Formula & Space group & Functional & Colour CIELAB (L*) & Colour CIELAB (a*) & Colour CIELAB (b*) & Colour CIELAB (C*) \\
\hline
orthorhombic InSrP & Pnma & r2SCAN+rVV10 & 70 & -4 & -1 & 4 \\
tetragonal AuPd3Hf2 & P4mm & r2SCAN meta-GGA & 66 & 0.00 & -8 & 8 \\
CsCl-type LuHg & Pm-3m & r2SCAN meta-GGA & 77 & 1 & -3 & 3 \\
La3Pd7P4 & C2/m & r2SCAN meta-GGA & 73 & 1 & 1 & 2 \\